Crystal & Symmetry & Method & Result \\
\hline
MgCu2-type Pt2Nd & - & DFT-r2SCAN & conventional cell volume 466.8 Å³; number of atoms in the cell 24 \\
Mg2Sb2Te5 & P-3m1 & rev-vdW-DF2 & conventional cell volume (Z = 1) 271.0 Å³ \\
Hf2MoPd & P4/mmm & DFT-HSE06 & conventional cell volume (Z = 1) 72.73 Å³ \\
TiSnPtSe6 & P312 & vdW-DF2 & conventional cell volume (9 atoms) 245.1 Å³ \\
orthorhombic TaSmON2 & Pmn2_1, orthorhombic & DFT-r2SCAN & conventional cell volume 253.6 Å³; number of formula units Z 4; volume per atom 12.68 Å³ \\
orthorhombic VO2F & Cmcm, orthorhombic & r²SCAN+rVV10 & conventional cell volume (Z = 4) 185.4 Å³ \\
hexagonal NiAgS2 & P6_3/mmc, hexagonal & PET-OMat-S (machine-learned potential) & conventional cell volume (8 atoms) 143.0 Å³ \\
tetragonal Mo7Ti & P4/mmm, tetragonal & DFT-r2SCAN & conventional cell volume 124.8 Å³; number of formula units Z 1 \\
Bi2RuScO6 & R3 & MACE-MPA-0 (machine-learned potential) & conventional cell volume (hexagonal axes) 405.6 Å³; number of atoms in the cell 30; volume per atom 13.52 Å³ \\
KRh2Sb2 & I4/mmm & r²SCAN+rVV10 & conventional cell volume 245.6 Å³; number of formula units Z 2 \\
monoclinic ScCuNaCl6 & C2, monoclinic & r²SCAN+U & conventional cell volume (Z = 2) 431.6 Å³ \\
tetragonal ZrHf2C3 & I4/mmm, tetragonal & DFT-HSE06 & conventional cell volume (12 atoms) 151.6 Å³ \\